Task: estimate the PBE result for Mg2SiGeO6 (space group R3).
Answer: volume of the conventional unit cell (hexagonal axes) 283.2 Å³ and number of formula units Z 3

Task: estimate the OFR2 result for Cu4Ca4SbAs3 (space group I4mm).
Answer: volume of the conventional unit cell 475.1 Å³, number of formula units Z 2 and volume per atom 19.80 Å³

Task: estimate the PBEsol result for Hg2Zn2STe3 (space group Cm).
Answer: volume of the conventional unit cell 459.8 Å³ and number of formula units Z 2

Q: What does revTPSS give for MgLa (space group P4/nmm)?
A: The volume of the conventional unit cell is 118.5 Å³ and the number of atoms in the cell is 4.

Task: estimate the PET-MAD-S 1.6+D3(BJ) (machine-learned potential) result for BiTeCl (space group P63mc).
Answer: volume of the conventional unit cell 196.9 Å³ and number of formula units Z 2

Task: estimate the r2SCAN result for Bi2NiNb4 (space group I4/mcm).
Answer: volume of the conventional unit cell 556.6 Å³, number of atoms in the cell 28 and volume per atom 19.88 Å³

Q: What does r2SCAN give for kotoite-type Ni3B2O6?
A: The volume of the conventional unit cell (22 atoms) is 198.9 Å³.

Task: estimate the BEEF-vdW result for TiZrSi (space group P4/nmm).
Answer: volume of the conventional unit cell (Z = 2) 105.7 Å³

Q: What does PET-OMAD-S (machine-learned potential) give for NbScAs (space group P4/nmm)?
A: The volume of the conventional unit cell is 107.9 Å³ and the number of formula units Z is 2.

Q: What does r2SCAN give for Mn2CaO4 (space group I41/a) (remark: not the ground state)?
A: The volume of the conventional unit cell is 329.8 Å³ and the number of atoms in the cell is 28.

Q: What does r2SCAN give for Be3CoO (space group P-4m2)?
A: The volume of the conventional unit cell is 620.8 Å³, the number of atoms in the cell is 80 and the volume per atom is 7.760 Å³.

Q: What does PBEsol give for Hg3S2Se (space group Pmn21)?
A: The volume of the conventional unit cell is 317.5 Å³ and the number of formula units Z is 2.

Q: What does r2SCAN give for Sc3MgN (space group P21/m)?
A: The volume of the conventional unit cell is 191.5 Å³ and the number of formula units Z is 2.

Q: What does PET-OMAD-S (machine-learned potential) give for stannite HgCu2GeTe4 (space group I-42m)?
A: The volume of the conventional unit cell (16 atoms) is 450.9 Å³ and the volume per atom is 28.18 Å³.

Task: estimate the r2SCAN result for CuRhO5As (space group C2/c).
Answer: volume of the conventional unit cell 366.1 Å³ and number of atoms in the cell 32

Task: estimate the r2SCAN result for AlGa4NAs4 (space group R3m).
Answer: volume of the conventional unit cell (hexagonal axes, 30 atoms) 604.6 Å³

Task: estimate the r2SCAN result for AlZn6Mg5 (space group Immm).
Answer: volume of the conventional unit cell 408.2 Å³ and number of formula units Z 2

Task: estimate the B1WC result for HfZnO3 (space group R3c).
Answer: volume of the conventional unit cell (hexagonal axes) 338.2 Å³, number of formula units Z 6 and volume per atom 11.27 Å³

Task: estimate the r2SCAN+U result for CaMnO2 (space group Pmmn).
Answer: volume of the conventional unit cell 98.40 Å³, number of atoms in the cell 8 and volume per atom 12.30 Å³

Q: What does r2SCAN+rVV10 give for VFe2S4 (space group Pc)?
A: The volume of the conventional unit cell (Z = 2) is 230.7 Å³.

Task: estimate the PBE result for CsCuWSe4 (space group I-4).
Answer: volume of the conventional unit cell (14 atoms) 446.3 Å³

Task: estimate the PBEsol result for BiNaS2 (space group Pm).
Answer: volume of the conventional unit cell 93.38 Å³, number of formula units Z 1 and volume per atom 23.35 Å³

Q: What does r2SCAN give for MoTiC (space group Pmn21)?
A: The volume of the conventional unit cell (6 atoms) is 74.91 Å³.

Q: What does CHGNet 0.3.0 (machine-learned potential) give for Fe3Y (space group R-3m)?
A: The volume of the conventional unit cell (hexagonal axes) is 551.9 Å³ and the number of atoms in the cell is 36.